First-principles data

r2SCAN meta-GGA run on Cu3Ge3Si5As9 (Pmm2) finished: magnetic moment = 0.00 μB/formula unit
r2SCAN meta-GGA run on AlB2-type Ni2Th finished: magnetic moment = 0.00 μB/formula unit
r2SCAN meta-GGA run on GdHf16VC9N36 (P3m1) (remark: the magnetic order is undecided) finished: magnetic moment = 7.00 μB/formula unit
r2SCAN meta-GGA run on KH2AsO4 (Fdd2) finished: magnetic moment = 0.00 μB/formula unit
r2SCAN meta-GGA run on Ba4IrO8 (P3121) finished: magnetic moment = 0.00 μB/formula unit
r2SCAN meta-GGA run on Ti4Mn3Al (P4/mmm) finished: magnetic moment = 1.58 μB/formula unit
r2SCAN meta-GGA run on Ga2ZnBeAs2Te2 (P2221) finished: magnetic moment = 0.00 μB/formula unit
SCAN run on TlMnF3 (Pm-3m) finished: magnetic moment = 0.00 μB/formula unit
r2SCAN meta-GGA run on VAlCa2O5 (Ima2) finished: magnetic moment = 0.00 μB/formula unit
r2SCAN meta-GGA run on CdCu2SiTeS3 (Cm) finished: magnetic moment = 0.00 μB/formula unit
DFT (PBE) run on Cs2AuAs (Fm-3m) finished: magnetic moment = 2.0 μB/formula unit
r2SCAN meta-GGA run on SiSeS (Pna21) finished: magnetic moment = 0.00 μB/formula unit